DFT results

According to r2SCAN+U, CuCo2(PO4)2 in P-1 has a root mean square displacement (RMSD) of Cu along the crystallographic a axis at 298 K of 0.068 angstrom, a Cu rms displacement from equilibrium along b, ⟨u_b²⟩^(1/2), at 298 K of 0.079 angstrom, a √⟨u_c²⟩ of Cu at 298 K of 0.096 angstrom, a root mean square displacement (RMSD) of Co along the crystallographic a axis at 298 K of 0.089 angstrom, a Co rms displacement from equilibrium along b, ⟨u_b²⟩^(1/2), at 298 K of 0.084 angstrom and a √⟨u_c²⟩ of Co at 298 K of 0.077 angstrom.
At the r2SCAN+rVV10 level, olivine-type Ca2SiSe4 shows a root mean square displacement (RMSD) of Se along the crystallographic a axis at 298 K of 0.125 angstrom, a Se rms displacement from equilibrium along b, ⟨u_b²⟩^(1/2), at 298 K of 0.123 angstrom and a √⟨u_c²⟩ of Se at 298 K of 0.110 angstrom.
According to DFT-r2SCAN, β-molybdenum digermanide in I4/mmm has a √⟨u_c²⟩ of Mo at 298 K of 0.053 angstrom, a √⟨u_⊥c²⟩ of Mo at 298 K of 0.052 angstrom, a √⟨u_c²⟩ of Ge at 298 K of 0.059 angstrom and a √⟨u_⊥c²⟩ of Ge at 298 K of 0.064 angstrom.
According to DFT-r2SCAN, Mn11Pd21 in P4/mmm has a √⟨u_c²⟩ of Mn at 298 K of 0.080 angstrom, a √⟨u_⊥c²⟩ of Mn at 298 K of 0.082 angstrom, a √⟨u_c²⟩ of Pd at 298 K of 0.079 angstrom and a √⟨u_⊥c²⟩ of Pd at 298 K of 0.075 angstrom.
At the r2SCAN+rVV10 level, BaGa2Te2S2 in Cccm shows a root mean square displacement (RMSD) of Te along the crystallographic a axis at 298 K of 0.109 angstrom, a Te rms displacement from equilibrium along b, ⟨u_b²⟩^(1/2), at 298 K of 0.146 angstrom, a √⟨u_c²⟩ of Te at 298 K of 0.107 angstrom, a root mean square displacement (RMSD) of S along the crystallographic a axis at 298 K of 0.114 angstrom, a S rms displacement from equilibrium along b, ⟨u_b²⟩^(1/2), at 298 K of 0.120 angstrom and a √⟨u_c²⟩ of S at 298 K of 0.131 angstrom.
According to DFT-r2SCAN, SrBiO2Cl in Cmcm has a root mean square displacement (RMSD) of Sr along the crystallographic a axis at 298 K of 0.102 angstrom, a Sr rms displacement from equilibrium along b, ⟨u_b²⟩^(1/2), at 298 K of 0.107 angstrom, a √⟨u_c²⟩ of Sr at 298 K of 0.099 angstrom, a root mean square displacement (RMSD) of Bi along the crystallographic a axis at 298 K of 0.096 angstrom, a Bi rms displacement from equilibrium along b, ⟨u_b²⟩^(1/2), at 298 K of 0.098 angstrom and a √⟨u_c²⟩ of Bi at 298 K of 0.080 angstrom.
At the DFT-r2SCAN level, Fe7Co in P4/mmm shows a √⟨u_c²⟩ of Fe at 298 K of 0.066 angstrom, a √⟨u_⊥c²⟩ of Fe at 298 K of 0.065 angstrom, a √⟨u_c²⟩ of Co at 298 K of 0.065 angstrom and a √⟨u_⊥c²⟩ of Co at 298 K of 0.062 angstrom.
According to r2SCAN+U, TbVO3 in Pnma has a root mean square displacement (RMSD) of Tb along the crystallographic a axis at 298 K of 0.060 angstrom, a Tb rms displacement from equilibrium along b, ⟨u_b²⟩^(1/2), at 298 K of 0.067 angstrom, a √⟨u_c²⟩ of Tb at 298 K of 0.066 angstrom, a root mean square displacement (RMSD) of V along the crystallographic a axis at 298 K of 0.056 angstrom, a V rms displacement from equilibrium along b, ⟨u_b²⟩^(1/2), at 298 K of 0.056 angstrom and a √⟨u_c²⟩ of V at 298 K of 0.057 angstrom.
At the DFT-r2SCAN level, LaCdSbO in P4/nmm shows a √⟨u_c²⟩ of O at 298 K of 0.103 angstrom and a √⟨u_⊥c²⟩ of O at 298 K of 0.091 angstrom.
According to DFT-r2SCAN, YAlIrO6 in P-31c has a √⟨u_c²⟩ of O at 298 K of 0.080 angstrom and a √⟨u_⊥c²⟩ of O at 298 K of 0.074 angstrom.
At the DFT-r2SCAN level, post-aragonite barium carbonate shows a root mean square displacement (RMSD) of Ba along the crystallographic a axis at 298 K of 0.119 angstrom, a Ba rms displacement from equilibrium along b, ⟨u_b²⟩^(1/2), at 298 K of 0.089 angstrom, a √⟨u_c²⟩ of Ba at 298 K of 0.095 angstrom, a root mean square displacement (RMSD) of C along the crystallographic a axis at 298 K of 0.113 angstrom, a C rms displacement from equilibrium along b, ⟨u_b²⟩^(1/2), at 298 K of 0.092 angstrom and a √⟨u_c²⟩ of C at 298 K of 0.083 angstrom.
According to r2SCAN+rVV10, MgHgZn2Se4 in I-42m has a √⟨u_c²⟩ of Mg at 298 K of 0.117 angstrom, a √⟨u_⊥c²⟩ of Mg at 298 K of 0.124 angstrom, a √⟨u_c²⟩ of Hg at 298 K of 0.144 angstrom, a √⟨u_⊥c²⟩ of Hg at 298 K of 0.160 angstrom, a √⟨u_c²⟩ of Zn at 298 K of 0.124 angstrom and a √⟨u_⊥c²⟩ of Zn at 298 K of 0.124 angstrom.
At the DFT-r2SCAN level, calciborite (calcium metaborate) shows a root mean square displacement (RMSD) of Ca along the crystallographic a axis at 298 K of 0.070 angstrom, a Ca rms displacement from equilibrium along b, ⟨u_b²⟩^(1/2), at 298 K of 0.082 angstrom, a √⟨u_c²⟩ of Ca at 298 K of 0.073 angstrom, a root mean square displacement (RMSD) of B along the crystallographic a axis at 298 K of 0.072 angstrom, a B rms displacement from equilibrium along b, ⟨u_b²⟩^(1/2), at 298 K of 0.082 angstrom and a √⟨u_c²⟩ of B at 298 K of 0.063 angstrom.
At the DFT-r2SCAN level, Pb2(BO3)F in P63/m shows a √⟨u_c²⟩ of F at 298 K of 0.217 angstrom and a √⟨u_⊥c²⟩ of F at 298 K of 0.138 angstrom.
At the DFT-r2SCAN level, sinhalite (MgAlBO4) shows a root mean square displacement (RMSD) of B along the crystallographic a axis at 298 K of 0.066 angstrom, a B rms displacement from equilibrium along b, ⟨u_b²⟩^(1/2), at 298 K of 0.060 angstrom, a √⟨u_c²⟩ of B at 298 K of 0.053 angstrom, a root mean square displacement (RMSD) of O along the crystallographic a axis at 298 K of 0.064 angstrom, an O rms displacement from equilibrium along b, ⟨u_b²⟩^(1/2), at 298 K of 0.060 angstrom and a √⟨u_c²⟩ of O at 298 K of 0.058 angstrom.
At the DFT-r2SCAN level, BeCdGe2As4 in I-4 shows a √⟨u_c²⟩ of As at 298 K of 0.089 angstrom and a √⟨u_⊥c²⟩ of As at 298 K of 0.089 angstrom.
According to DFT-r2SCAN, orthorhombic LaScO3 in Pnma has a root mean square displacement (RMSD) of La along the crystallographic a axis at 298 K of 0.073 angstrom, a La rms displacement from equilibrium along b, ⟨u_b²⟩^(1/2), at 298 K of 0.073 angstrom, a √⟨u_c²⟩ of La at 298 K of 0.072 angstrom, a root mean square displacement (RMSD) of Sc along the crystallographic a axis at 298 K of 0.062 angstrom, a Sc rms displacement from equilibrium along b, ⟨u_b²⟩^(1/2), at 298 K of 0.061 angstrom and a √⟨u_c²⟩ of Sc at 298 K of 0.062 angstrom.
At the r2SCAN+rVV10 level, MgZnSe2 in Pmc21 shows a root mean square displacement (RMSD) of Mg along the crystallographic a axis at 298 K of 0.123 angstrom, a Mg rms displacement from equilibrium along b, ⟨u_b²⟩^(1/2), at 298 K of 0.123 angstrom, a √⟨u_c²⟩ of Mg at 298 K of 0.126 angstrom, a root mean square displacement (RMSD) of Zn along the crystallographic a axis at 298 K of 0.124 angstrom, a Zn rms displacement from equilibrium along b, ⟨u_b²⟩^(1/2), at 298 K of 0.126 angstrom and a √⟨u_c²⟩ of Zn at 298 K of 0.122 angstrom.
According to r2SCAN+rVV10, SrYAgTe2Se in Cmcm has a root mean square displacement (RMSD) of Ag along the crystallographic a axis at 298 K of 0.136 angstrom, an Ag rms displacement from equilibrium along b, ⟨u_b²⟩^(1/2), at 298 K of 0.126 angstrom, a √⟨u_c²⟩ of Ag at 298 K of 0.123 angstrom, a root mean square displacement (RMSD) of Sr along the crystallographic a axis at 298 K of 0.105 angstrom, a Sr rms displacement from equilibrium along b, ⟨u_b²⟩^(1/2), at 298 K of 0.117 angstrom and a √⟨u_c²⟩ of Sr at 298 K of 0.127 angstrom.
At the r2SCAN+rVV10 level, In2SnSe in I-42d shows a √⟨u_c²⟩ of In at 298 K of 0.143 angstrom, a √⟨u_⊥c²⟩ of In at 298 K of 0.140 angstrom, a √⟨u_c²⟩ of Sn at 298 K of 0.139 angstrom, a √⟨u_⊥c²⟩ of Sn at 298 K of 0.134 angstrom, a √⟨u_c²⟩ of Se at 298 K of 0.123 angstrom and a √⟨u_⊥c²⟩ of Se at 298 K of 0.122 angstrom.
According to r2SCAN+U, Sr2MnO3F in P4/nmm has a √⟨u_c²⟩ of F at 298 K of 0.096 angstrom and a √⟨u_⊥c²⟩ of F at 298 K of 0.157 angstrom.
According to r2SCAN+U, manganese(II) metaphosphate (MnP2O6) in C2/c has a root mean square displacement (RMSD) of Mn along the crystallographic a axis at 298 K of 0.097 angstrom, a Mn rms displacement from equilibrium along b, ⟨u_b²⟩^(1/2), at 298 K of 0.088 angstrom, a √⟨u_c²⟩ of Mn at 298 K of 0.103 angstrom, a root mean square displacement (RMSD) of P along the crystallographic a axis at 298 K of 0.091 angstrom, a P rms displacement from equilibrium along b, ⟨u_b²⟩^(1/2), at 298 K of 0.083 angstrom and a √⟨u_c²⟩ of P at 298 K of 0.101 angstrom.
According to r2SCAN+U, BaFe4O7 in P63/m has a √⟨u_c²⟩ of Ba at 298 K of 0.082 angstrom, a √⟨u_⊥c²⟩ of Ba at 298 K of 0.097 angstrom, a √⟨u_c²⟩ of Fe at 298 K of 0.070 angstrom, a √⟨u_⊥c²⟩ of Fe at 298 K of 0.068 angstrom, a √⟨u_c²⟩ of O at 298 K of 0.087 angstrom and a √⟨u_⊥c²⟩ of O at 298 K of 0.086 angstrom.
At the r2SCAN+U level, MgNi2TeO6 in P21/c shows a root mean square displacement (RMSD) of Mg along the crystallographic a axis at 298 K of 0.100 angstrom, a Mg rms displacement from equilibrium along b, ⟨u_b²⟩^(1/2), at 298 K of 0.065 angstrom, a √⟨u_c²⟩ of Mg at 298 K of 0.117 angstrom, a root mean square displacement (RMSD) of Ni along the crystallographic a axis at 298 K of 0.065 angstrom, a Ni rms displacement from equilibrium along b, ⟨u_b²⟩^(1/2), at 298 K of 0.076 angstrom and a √⟨u_c²⟩ of Ni at 298 K of 0.071 angstrom.
At the r2SCAN+rVV10 level, NaAcPo2 in R-3m shows a √⟨u_c²⟩ of Na at 298 K of 0.168 angstrom, a √⟨u_⊥c²⟩ of Na at 298 K of 0.178 angstrom, a √⟨u_c²⟩ of Ac at 298 K of 0.139 angstrom, a √⟨u_⊥c²⟩ of Ac at 298 K of 0.108 angstrom, a √⟨u_c²⟩ of Po at 298 K of 0.125 angstrom and a √⟨u_⊥c²⟩ of Po at 298 K of 0.120 angstrom.
According to DFT-r2SCAN, Cu4CrSe4 in I-42m has a √⟨u_c²⟩ of Cu at 298 K of 0.123 angstrom, a √⟨u_⊥c²⟩ of Cu at 298 K of 0.125 angstrom, a √⟨u_c²⟩ of Cr at 298 K of 0.090 angstrom, a √⟨u_⊥c²⟩ of Cr at 298 K of 0.093 angstrom, a √⟨u_c²⟩ of Se at 298 K of 0.105 angstrom and a √⟨u_⊥c²⟩ of Se at 298 K of 0.105 angstrom.
At the DFT-r2SCAN level, Lu2ZnO4 in C2/m shows a root mean square displacement (RMSD) of Lu along the crystallographic a axis at 298 K of 0.068 angstrom, a Lu rms displacement from equilibrium along b, ⟨u_b²⟩^(1/2), at 298 K of 0.062 angstrom, a √⟨u_c²⟩ of Lu at 298 K of 0.067 angstrom, a root mean square displacement (RMSD) of Zn along the crystallographic a axis at 298 K of 0.076 angstrom, a Zn rms displacement from equilibrium along b, ⟨u_b²⟩^(1/2), at 298 K of 0.120 angstrom and a √⟨u_c²⟩ of Zn at 298 K of 0.075 angstrom.
According to DFT-r2SCAN, Sm2(CN2)3 in C2/m has a root mean square displacement (RMSD) of Sm along the crystallographic a axis at 298 K of 0.075 angstrom, a Sm rms displacement from equilibrium along b, ⟨u_b²⟩^(1/2), at 298 K of 0.075 angstrom, a √⟨u_c²⟩ of Sm at 298 K of 0.070 angstrom, a root mean square displacement (RMSD) of C along the crystallographic a axis at 298 K of 0.088 angstrom, a C rms displacement from equilibrium along b, ⟨u_b²⟩^(1/2), at 298 K of 0.098 angstrom and a √⟨u_c²⟩ of C at 298 K of 0.070 angstrom.
According to DFT-r2SCAN, MgGaRhO4 in Imma has a root mean square displacement (RMSD) of Rh along the crystallographic a axis at 298 K of 0.051 angstrom, a Rh rms displacement from equilibrium along b, ⟨u_b²⟩^(1/2), at 298 K of 0.048 angstrom, a √⟨u_c²⟩ of Rh at 298 K of 0.051 angstrom, a root mean square displacement (RMSD) of O along the crystallographic a axis at 298 K of 0.068 angstrom, an O rms displacement from equilibrium along b, ⟨u_b²⟩^(1/2), at 298 K of 0.064 angstrom and a √⟨u_c²⟩ of O at 298 K of 0.068 angstrom.
According to r2SCAN+U, CaVF5 in C2/c has a root mean square displacement (RMSD) of F along the crystallographic a axis at 298 K of 0.143 angstrom, a F rms displacement from equilibrium along b, ⟨u_b²⟩^(1/2), at 298 K of 0.135 angstrom and a √⟨u_c²⟩ of F at 298 K of 0.145 angstrom.
At the r2SCAN+U level, MoSiP3O11 in R-3c shows a √⟨u_c²⟩ of Mo at 298 K of 0.066 angstrom, a √⟨u_⊥c²⟩ of Mo at 298 K of 0.072 angstrom, a √⟨u_c²⟩ of Si at 298 K of 0.073 angstrom, a √⟨u_⊥c²⟩ of Si at 298 K of 0.078 angstrom, a √⟨u_c²⟩ of P at 298 K of 0.075 angstrom and a √⟨u_⊥c²⟩ of P at 298 K of 0.078 angstrom.
According to DFT-r2SCAN, KCaBe2(BO3)2F in P-31c has a √⟨u_c²⟩ of K at 298 K of 0.096 angstrom, a √⟨u_⊥c²⟩ of K at 298 K of 0.105 angstrom, a √⟨u_c²⟩ of Ca at 298 K of 0.080 angstrom, a √⟨u_⊥c²⟩ of Ca at 298 K of 0.086 angstrom, a √⟨u_c²⟩ of Be at 298 K of 0.093 angstrom and a √⟨u_⊥c²⟩ of Be at 298 K of 0.073 angstrom.